Q: What does BEEF-vdW give for rhombohedral Zn₃Mg₂S₂Se₃ [R3m, no. 160]?
A: The volume of the unit cell (hexagonal axes) is 712.0 Å³ and the number of formula units Z is 3.

Q: What does r2SCAN give for Sc3TaC2NBr [P63mc]?
A: The conventional cell volume (Z = 2) is 222.2 Å³ and the volume per atom is 13.89 Å³.

Task: estimate the mBEEF result for tetragonal Na₂K₂OSe [P4mm, no. 99].
Answer: cell volume V 134.1 Å³ and number of atoms in the cell 6

Q: What does HSE06 give for monoclinic GeNb₂O₆ [C2/c, no. 15]?
A: The volume of the unit cell is 454.3 Å³, the number of formula units Z is 4 and the volume per atom is 12.62 Å³.

Q: What does PBE give for orthorhombic bismuth antimonate [Cmmm, no. 65]?
A: The cell volume V is 177.0 Å³ and the number of atoms in the cell is 12.

Task: estimate the HSE06 result for Zn3Hg4STe6 [Cm].
Answer: cell volume V 867.8 Å³ and number of atoms in the cell 28

Task: estimate the r2SCAN result for tetragonal InZrN₂ [P4/nmm, no. 129].
Answer: unit cell volume (8 atoms) 99.19 Å³

Q: What does PBEsol give for hcp Sc [P63/mmc]?
A: The unit cell volume is 47.24 Å³ and the number of atoms in the cell is 2.